Calculated properties

[DFT (r2SCAN)] Al2SiO5 [Pnnm]: mean on-site interatomic force constant (IFC) for Al = 359 N/m, mean on-site interatomic force constant (IFC) for Si = 753 N/m, mean on-site interatomic force constant (IFC) for O = 349 N/m
[r2SCAN+rVV10] Hf₀.₈₅₇Pt₀.₁₄₃Se₂ [P3̄m1], random alloy: alloy formation energy relative to the end members = 31.5 meV/atom, regular-solution interaction parameter = 0.772 eV per shared site, net spin magnetic moment per atom = 0.00 μ_B/atom, calculated density = 7.55 g/cm^3, volume in excess of the Vegard's law prediction = 0.8 %
[r2SCAN shifted to the HSE06 gap] orthorhombic ZnTeO₄ [Pbcn]: static refractive index n(0) = 2.02, ε_∞ = 4.10, n at 589 nm = 2.09, birefringence Δn at long wavelengths = 0.053, Δn at 589 nm = 0.047, threshold energy for direct absorption of 1 per micrometer = 2.96 eV
[EAM (force field)] orthorhombic Ni₂PtCo₃Fe₂ [Cmmm]: K_0 = 173 GPa
[r2SCAN + spin-orbit coupling] orthorhombic ScCuSrS₃ [Cmcm], holes (remark: The undoped crystal's own electrons and holes change the coefficient by 10 μV/K or more up to 10¹⁸ per cm³ at 900 K, and the second set's often at heavier doping and lower temperature too. Those values hang on the gap, and on giving electrons and holes the same relaxation time. r2SCAN usually makes a gap too narrow): largest ratio of power factor to scattering time at 300 K = 8.2 ×10¹⁰ W/(m K² s), largest ratio of power factor to scattering time at 600 K = 23 ×10¹⁰ W/(m K² s), largest ratio of power factor to scattering time at 900 K = 36 ×10¹⁰ W/(m K² s)
[DFT (LDA)] vacancy-ordered double perovskite cesium hexabromohafnate, input cell with Fm-3m symmetry: average high-frequency dielectric constant = 3.406, polarization-averaged long-wavelength refractive index = 1.846, linear birefringence (e-ray index minus o-ray index) = 0.000
[DFT (r2SCAN)] orthorhombic PtZrSi [Pnma], (2 1 0) surface plane, Si termination above Zr: displacement of surface silicon atoms away from the middle of the slab = 0.00 Å
[r2SCAN+rVV10] P6/mmm YSi2(10-10) on I41/amd ZrSiO4(100): minimum interfacial distance = 1.83 Å, potential step due to the interface dipole = 0.66 eV
[DFT (r2SCAN)] cubic Zn₄CrV [F4̄3m]: plasma energy ħω_p = 2.54 eV, rms band velocity at the Fermi level = 2.74 ×10⁵ m/s, resistivity–mean free path product (ρλ) = 24.6 ×10⁻¹⁶ Ω m², spin polarisation of the current = 4 %
[r2SCAN+U+rVV10] monoclinic Mn₅HgCl₁₂ [C2/m]: energy above the convex hull = 9 meV/atom, calculated density = 3.57 g/cm^3, formation enthalpy with spin-orbit coupling = -1.479 eV per atom
[SOGGA] cubic BaKSb [F4̄3m]: Hill-averaged Poisson ratio = 0.301, aggregate compressional wave velocity V_P = 3.026 km/s, aggregate shear-wave velocity V_S = 1.614 km/s, Debye temperature from elastic constants = 151.3 K
[PET-MAD-S 1.6 (machine-learned potential)] simple cubic elemental silicon, (001)-plane biaxial strain: +2.25%, cell clamped out of plane: strain energy = 12.73 meV/atom, average in-plane normal stress (+ tensile, − compressive) = 5.404 GPa